Simulation summary

CuIrTe4 [C2/m] by r²SCAN+rVV10 → elastic constant C46 -7.8 GPa
InSb2S4F [C2/m] by r²SCAN+rVV10 → elastic constant C44 19.7 GPa, elastic constant C55 19.0 GPa, elastic constant C66 34.4 GPa, elastic constant C15 13.9 GPa, elastic constant C25 11.0 GPa, elastic constant C35 4.3 GPa
(C6H6O2)(C10H2N4) [P-1] by r²SCAN+rVV10 → elastic constant C24 -2.4 GPa, elastic constant C25 2.1 GPa, elastic constant C26 1.2 GPa, elastic constant C34 3.3 GPa, elastic constant C35 -4.8 GPa, elastic constant C36 1.3 GPa
CaCu3Ga2Sb2O12 [Pn-3] by DFT-r2SCAN → elastic constant C11 358 GPa, elastic constant C12 133 GPa, elastic constant C44 103 GPa